First-principles data

Compound	Symmetry	Theory	Remark	Result
Al2 Mg1 S4	R-3m, No. 166	r²SCAN	-	total magnetic moment per formula unit 0.00 μB
Ge3 Nb4	P2/m, No. 10	r²SCAN	-	magnetic moment 0.00 μB/formula unit
Co1 Sc2 Zr1	Pnma, No. 62	r²SCAN	-	net magnetic moment 0.00 μB/formula unit
B4 Ho1 Mo1	Pbam, No. 55	r²SCAN	4f moments left out	magnetic moment per formula unit 0.00 μB
As3 Se2 Te1	P-3m1, No. 164	r²SCAN+rVV10	-	magnetic moment per formula unit 0.00 μB
Ag1 Dy1 Te2	P-421m, No. 113	r²SCAN	4f moments left out	total spin moment 0.00 μB per formula unit
O32 Si7 Ti1 Zn16	I-4, No. 82	r²SCANh	-	total magnetic moment per formula unit 0.00 μB
V3O5F	P2/m	r²SCAN+U	-	magnetic moment 4.00 μB/formula unit
TlCrSnS4	Pm	r²SCAN+rVV10	-	magnetic moment per formula unit 0.00 μB
Al6 Co2 Ni2 Rh1 Ru1	Pmm2, No. 25	PBEsol+SOC	another spin order may be lower	magnetic moment 0.71 μB/formula unit
Cu2 Ga3 Sr1	Cmcm, No. 63	r²SCAN+rVV10	-	magnetic moment 0.00 μB/formula unit
Nb7Si8O28(AsO4)	Fmm2	r²SCAN	the magnetic order is undecided	net moment 2.00 μB/formula unit
MnPt5Sb	P4/mmm	LDA	-	magnetic moment 4.37 μB/formula unit
Rh1 Si1 Th1	P-6m2, No. 187	r²SCAN	-	total spin moment 0.00 μB per formula unit
LiTl2VO4	I-4	r²SCAN	-	total magnetic moment 0.00 μB/formula unit
B4 Cu2 O7	I41cd, No. 110	r²SCAN+U	-	total magnetic moment per formula unit 0.00 μB
YMnC2	P63/mmc	r²SCAN	-	total spin moment 0.00 μB per formula unit
Be1 Cu2 Ge1 S4	I-42m, No. 121	r²SCAN	-	total magnetic moment per formula unit 0.00 μB
Al1 O2 Pr1 S1	P4/mmm, No. 123	PBE	another spin order may be lower	net magnetic moment 2.0 μB/formula unit
Cs2 F2 K2 O1	Cmmm, No. 65	r²SCAN	-	total magnetic moment per formula unit 0.00 μB
MnNiPtAl	I-4m2	r²SCAN	-	net magnetisation 4.61 μB per formula unit
chalcopyrite CdSnSb2	-	r²SCAN+rVV10	-	magnetic moment 0.00 μB per formula unit
Al1 O16 Rh3 V4	C2/m, No. 12	r²SCAN	-	net magnetic moment 0.00 μB per formula unit
TiPd6Ge3Si3	P3m1	RPBE	not the ground state	total magnetic moment per formula unit 1.06 μB